DFT results

Formula & Symmetry & Functional & Result \\
\hline
BiSnSc$_{4}$N & #63 & r2SCAN & absolute value of the spin moment μ$_{S}$ at the Sc site (SOC included) 0.22 Bohr magnetons; total spin magnetic moment with spin-orbit coupling 1.74 μB per formula unit \\
Ni$_{5}$MgP$_{2}$ & #71 & r2SCAN & formation energy per atom -0.5 eV atom⁻¹ \\
Ag$_{2}$SO$_{2}$ & #198 & r2SCAN & ρ$_{calc}$ 6.05 g cm⁻³; decomposition energy (negative if stable) 16 meV/atom \\
osmium oxypentafluoride (OsOF$_{5}$) & #33 & r2SCAN+rVV10 & absolute value of the spin moment μ$_{S}$ at the Os site (SOC included) 0.35 Bohr magnetons; total spin magnetic moment with spin-orbit coupling 0.97 μB per formula unit \\
Bi$_{2}$Ba$_{2}$O$_{5}$ & #46 & PBEsol & minimum optical phonon frequency ω$_{min}$ at the Γ point (imaginary modes negative) -62.23 cm^-1 \\
3R-MoTe2 & R3m & r2SCAN+rVV10 & in-plane (ab) electron effective mass 0.65 m_0; electron effective mass along c 0.62 m_0 \\
PtIrP & #14 & r2SCAN & number of electrons in occupied 5d states per Ir atom 7.9; E$_{F}$-referenced center of mass of the occupied Ir 5d partial DOS -3.19 eV; number of electrons in occupied 5d states per Pt atom 8.9; E$_{F}$-referenced center of mass of the occupied Pt 5d partial DOS -3.69 eV; number of electrons in occupied 3p states per P atom 3.3; E$_{F}$-referenced center of mass of the occupied P 3p partial DOS -5.46 eV \\
NbMoTe4 & Pm & r2SCAN+rVV10 & elastic tensor component C$_{46}$ 3.5 GPa \\